First-principles data

| formula | method | remark | result |
|---|---|---|---|
| WS2 on TiNBr | HSE06 with r²SCAN's spin-orbit shift | - | calculated energy gap of TiNBr 1.60 eV; calculated energy gap of WS2 2.04 eV |
| bilayer with WSTe on top of BiTeI | HSE06 with r²SCAN's spin-orbit shift | unreliable, as it has next to no gap | calculated energy gap of BiTeI 1.17 eV; calculated energy gap of WSTe 1.65 eV |
| bilayer with MoO3 on top of Bi2Se3 | HSE06 with r²SCAN's spin-orbit shift | unreliable, as it has next to no gap | calculated energy gap of Bi2Se3 0.915 eV; calculated energy gap of MoO3 3.04 eV |
| bilayer with MoSTe on top of GaS | HSE06 with r²SCAN's spin-orbit shift | - | calculated energy gap of GaS 3.30 eV; calculated energy gap of MoSTe 1.49 eV |